Crystal & Symmetry & Theory & Electrons per atom (filled shells, Ti 3d) & Band centre from the Fermi level (filled shells, Ti 3d) [eV] & Electrons per atom (filled shells, Nb 4d) & Band centre from the Fermi level (filled shells, Nb 4d) [eV] & Electrons per atom (filled shells, Al 3p) & Band centre from the Fermi level (filled shells, Al 3p) [eV] \\
\hline
Ti$_{2}$Nb$_{3}$Al$_{3}$ & No. 47 & r²SCAN & 2.8 & -1.50 & 4.4 & -1.94 & 2.3 & -2.89 \\